DFT results

## NbAsS in Immm
PBEsol results
lowest q = 0 optical phonon frequency ν_opt (minus sign if imaginary): -48.06 1/cm

## Ba2PdO4 in Cmmm
PBEsol results
lowest q = 0 optical phonon frequency ν_opt (minus sign if imaginary): 66.94 1/cm

## LiICl2 in P63/mmc
PBEsol+D4 results
lowest q = 0 optical phonon frequency ν_opt (minus sign if imaginary): -34.04 1/cm

## C3 Mo2 Ti2 in C2/m, #12, +0.75% biaxial strain parallel to (001)
r²SCAN results
lowest q = 0 optical phonon frequency ν_opt (minus sign if imaginary): 181.8 1/cm

## Ge1 Ni1 in P4/nmm, #129, -3% biaxial strain parallel to (110)
PBEsol results
lowest q = 0 optical phonon frequency ν_opt (minus sign if imaginary): 115.5 1/cm

## Ca2 La1 S3 in P-3m1, #164
PBEsol results
lowest q = 0 optical phonon frequency ν_opt (minus sign if imaginary): 106.8 1/cm

## Ni1 Pd2 V1 in P4/mmm, #123, in the VPd2Au lattice
SevenNet-l3i5 (machine-learned potential) results
lowest q = 0 optical phonon frequency ν_opt (minus sign if imaginary): 53.51 1/cm

## Cd3 N1 in P-6m2, #187
PBEsol results
lowest q = 0 optical phonon frequency ν_opt (minus sign if imaginary): 46.87 1/cm